compound  symmetry  theory  net magnetic moment per formula unit [μB]
Rb2SnO3  Cmcm  r2SCAN+rVV10  0.00